Calculated properties

Compound & Case & Method & Cleaving energy [J/m²] \\
\hline
rhombohedral graphite (C) & two-dimensional structure, 1L & rev-vdW-DF2 & 0.36 \\